DFT results

Crystal, Space group, Method, Remark, Result
Zr2Fe, I4/mmm, TPSS, -, magnetic moment 0.97 μB per formula unit
Li3FeP2O8, P21/m, PBE+U, -, total magnetic moment 0.00 μB/formula unit
MgZrNb2N4, Pmma, r2SCAN, -, magnetic moment 0.00 μB per formula unit
CaIr4Si3, P4/mmm, r2SCAN, -, net magnetic moment per formula unit 0.00 μB
Mg3VO4, P2/c, r2SCAN+SOC, -, total magnetic moment per formula unit 0.00 μB
zeta-MnZn13, -, PBEsol, other calculations of this phase find no net moment, magnetic moment 1.18 μB/formula unit
FeIr3, Imm2, r2SCAN, -, net moment per formula unit 0.00 μB
K3CoO4, I-42m, r2SCAN+U, -, total spin moment 0.00 μB per formula unit
BaAl4SnTe8, C2, r2SCAN, -, total magnetic moment 0.00 μB per formula unit
Ca2Co3O5, Cmmm, r2SCAN, another spin order may be lower, total magnetic moment 6.33 μB per formula unit
Mg2NiO3, C2/m, r2SCAN+U, -, total magnetic moment 0.00 μB per formula unit
FeCo3, Pm-3m, r2SCAN, -, total magnetic moment 8.2 μB per formula unit
Ag2PbMnCl6, R-3, HISS, another spin order may be lower, magnetic moment 5.0 μB/formula unit
KLiO2, P63/mmc, r2SCAN, -, net moment 0.00 μB per formula unit
HfTi4Rh, C2/m, r2SCAN, -, total spin moment per formula unit 0.00 μB
YTaGe, P4/nmm, LDA, -, net magnetic moment per formula unit 0.32 μB
CaMg31Ru32P32, Cm, r2SCAN, -, magnetic moment 0.00 μB per formula unit
Ba3CaOs2O9, P-3m1, r2SCAN, -, total spin moment 0.00 μB per formula unit
NiAuSn2Bi4, P3, r2SCAN+rVV10, -, magnetic moment per formula unit 0.00 μB
YbFeIn5, P4/mmm, PBEsol, not the ground state; 4f moments left out, magnetic moment 1.48 μB per formula unit
Sr2HfMnO6, P4/mmm, r2SCAN, not the ground state, total magnetic moment 3.09 μB per formula unit
K2MnBr5, I4mm, r2SCAN+rVV10, -, total spin moment per formula unit 4.0 μB
LiI, P4/nmm, HSE06+D3, -, net moment per formula unit 0.00 μB
Pb2GeBr6, P-31m, rev-vdW-DF2, -, net moment 0.00 μB per formula unit
YIn8Ga16Al7O48, C2, r2SCANh, -, net magnetic moment per formula unit 0.00 μB
Cd(VO)2(PO4)2, Fdd2, r2SCAN+U, the magnetic order is undecided, net moment per formula unit 2.00 μB
KNa2Nb3O9, P3c1, r2SCAN+rVV10, -, magnetic moment 0.00 μB/formula unit
LiThSb2, I4/mmm, optB86b-vdW, -, magnetic moment 0.00 μB/formula unit
TaNbS4, Pm, optB86b-vdW, -, magnetic moment 0.00 μB per formula unit
GeAs2Te4, R-3m, r2SCAN+rVV10, -, total spin moment 0.00 μB/formula unit
Ta4Ir5As5, I-4, PBEsol, -, magnetic moment 0.00 μB/formula unit
CrPSe3, C2/m, LDA, -, magnetic moment 2.76 μB per formula unit